| Compound | Symmetry | Functional | Direct absorption edge (α = 1 μm⁻¹) [eV] | Calculated blueshift of the absorption onset from the bandgap [eV] | Direct absorption edge (α = 10 μm⁻¹) [eV] | Direct contribution to the absorption coefficient at 589 nm [per μm] | Theoretical maximum power conversion efficiency of a 0.5 μm thick solar cell from direct absorption [%] |
|---|---|---|---|---|---|---|---|
| Ba₂MgBr₆ | P2₁/c | r²SCAN+rVV10 shifted to the HSE06 gap | 5.81 | 0.10 | 6.24 | 0.00 | 0.0 |